Q: What does HSE06 give for potassium trichloronickelate(II) [P6_3cm]?
A: The largest unsigned sphere-projected magnetic moment among nickel sites is 1.68 μB.